When PdScYZn (Amm2) is calculated with r²SCAN+SOC, the unit-cell volume (8 atoms) is 167.3 Å³.
We ran DFT (r2SCAN) on CaSr3 (P4/mmm) and found that its volume of the unit cell is 212.7 Å³, its number of formula units Z is 1 and its volume per atom is 53.18 Å³.
We ran DFT (PBEsol) on KMgLaH6 (P3m1) and found that its conventional cell volume (9 atoms) is 102.1 Å³ and its volume per atom is 11.34 Å³.
We ran HSE06+D3 on half-Heusler TiCoSb (F-43m) and found that its volume of the unit cell (Z = 4) is 188.0 Å³.
We ran PET-OMat-S (machine-learned potential) on AlInN6Sc4 (Amm2) and found that its unit-cell volume (Z = 2) is 272.8 Å³.
When Ca4Ga3LiN6 (Im-3m) is calculated with DFT (r2SCAN), the unit-cell volume (Z = 2) is 447.4 Å³.
When MgMnO2 (P21/m) is calculated with rigid-ion Morse (force field), the cell volume (Z = 4) is 163.4 Å³ and the volume per atom is 10.22 Å³.
We ran r²SCAN+SOC on AgCuHgS4Si (I-4) and found that its unit cell volume (Z = 2) is 330.1 Å³ and its volume per atom is 20.63 Å³.
When Sb2TiZr (P2_1) is calculated with r²SCAN+SOC, the conventional cell volume is 170.6 Å³ and the number of formula units Z is 2.
When ThMn2Fe2P12 (C2/m) is calculated with DFT (r2SCAN), the cell volume is 485.2 Å³ and the number of atoms in the cell is 34.
We ran DFT (PBEsol) on BaF6NaRb2 (Fm-3m) and found that its unit-cell volume (40 atoms) is 806.2 Å³.
We ran PET-OMATPES (a learned potential that was trained on r²SCAN), at its own relaxed structure and not DFT's on L12 Al3Sc and found that its volume of the conventional unit cell is 68.20 Å³, its number of atoms in the cell is 4 and its volume per atom is 17.05 Å³.
When PdSe (P6_3/mmc) is calculated with DFT (r2SCAN), the conventional cell volume is 73.69 Å³ and the number of formula units Z is 2.
When Ni2AlSi (P63/mmc) is calculated with DFT (r2SCAN), the cell volume V (8 atoms) is 95.92 Å³.
We ran PBE+D3(BJ) on tetragonal BiLaOS2 and found that its cell volume V (10 atoms) is 225.0 Å³.
When Ti2Zr (P-6m2) is calculated with PET-OMAD-S (machine-learned potential), the cell volume is 54.84 Å³, the number of atoms in the cell is 3 and the volume per atom is 18.28 Å³.
When AlLa3 (Pm-3m) is calculated with MACE-MPA-0 (machine-learned potential), the unit-cell volume is 123.7 Å³ and the number of formula units Z is 1.
When Sc3Hg4N2 (P-3m1) is calculated with r²SCAN+rVV10, the unit cell volume is 154.8 Å³ and the number of atoms in the cell is 9.
When Cd4O3Te (P-43m) is calculated with DFT (r2SCAN), the volume of the conventional unit cell is 158.8 Å³ and the number of formula units Z is 1.
When LiTl2RhBr6 (P-3m1) is calculated with r²SCAN+rVV10, the cell volume V is 278.3 Å³ and the number of formula units Z is 1.
When Mg3Se5Sn2 (R-3m) is calculated with SOGGA, the unit cell volume (hexagonal axes, Z = 3) is 679.8 Å³.
When BaNiCu (P-6m2) is calculated with DFT (r2SCAN), the unit-cell volume is 69.02 Å³ and the number of formula units Z is 1.
We ran r²SCANh on CN2Sr (C2/m) and found that its unit cell volume is 656.0 Å³, its number of atoms in the cell is 40 and its volume per atom is 16.40 Å³.
When alpha-Zr (P6_3/mmc) is calculated with DFT (PBEsol), the volume of the unit cell is 44.96 Å³, the number of atoms in the cell is 2 and the volume per atom is 22.48 Å³.